DFT results

ordered Mg0.5Hg0.5SiAs2 in #40
functional: N12
volume of the unit cell: 751.3 Å³
number of atoms in the cell: 32

Zn2NH in #166
functional: PET-OMAD-S (machine-learned potential)
volume of the unit cell (hexagonal axes): 115.5 Å³
number of atoms in the cell: 12
volume per atom: 9.624 Å³

ZnGa5Se6 in P-3m1
functional: r2SCAN+D4
unit cell volume (Z = 2): 588.0 Å³
volume per atom: 24.50 Å³

cubic BaF2 in #225
functional: r2SCAN+SOC
volume of the conventional unit cell: 237.6 Å³
number of formula units Z: 4
volume per atom: 19.80 Å³

ordered In0.5Ga0.5Sb0.25As0.75 in #5
functional: r2SCAN meta-GGA
volume of the conventional unit cell: 431.4 Å³
number of atoms in the cell: 16

LaCuS2 in #62
functional: r2SCAN meta-GGA
conventional cell volume (16 atoms): 374.4 Å³

spinel CuRh2S4 in #227
functional: DFT (PBEsol)
unit cell volume (56 atoms): 918.8 Å³
volume per atom: 16.41 Å³

MgZn3S2Se2 in P3m1
functional: r2SCAN meta-GGA
volume of the unit cell: 175.3 Å³
number of formula units Z: 1
volume per atom: 21.92 Å³